Calculated properties

AlB2-type TaB2 [P6/mmm] was studied in MS2, where its unit-cell volume (3 atoms) equals 27.14 Å³.
Within PBEsol, SmCo3B2 [P6/mmm, hexagonal] is found to have a volume of the unit cell of 63.82 Å³ and a number of formula units Z of 1.
NaTl2USe4 [P2/m] was studied in r2SCAN+rVV10, where its unit-cell volume equals 227.3 Å³ and its number of atoms in the cell equals 8.
CTe2 [Cmce] was studied in HSE06+D3, where its conventional cell volume (12 atoms) equals 364.3 Å³.
Zr2CuGe [P4/mmm, tetragonal] was studied in N12, where its cell volume (Z = 1) equals 69.68 Å³.
Ta2W2CN [P2/m] was studied in PBEsol, where its unit cell volume equals 76.80 Å³ and its number of formula units Z equals 1.
Within HSE06, Hf2GeO6 [C2/c, monoclinic] is found to have a volume of the unit cell of 390.2 Å³ and a number of atoms in the cell of 36.
Zr2GeSiO8 [I-4, tetragonal] was studied in PBEsol, where its volume of the conventional unit cell equals 241.5 Å³, its number of atoms in the cell equals 24 and its volume per atom equals 10.06 Å³.